{"formula": "Ag6HfF12", "sg": "R-3", "xc": "DFT-r2SCAN", "magnetic moment [μB per formula unit]": 2.00}
{"formula": "PtPdNi2", "sg": "C2/m", "xc": "DFT-PBEsol", "remark": "another spin order may be lower", "magnetic moment [μB per formula unit]": 2.02}
{"formula": "F6RbRh2", "sg": "Fd-3m, no. 227", "xc": "DFT-PBEsol", "magnetic moment [μB per formula unit]": 1.00}
{"formula": "AlCo3", "sg": "P4/mmm, no. 123", "xc": "HSE03", "magnetic moment [μB per formula unit]": 5.29}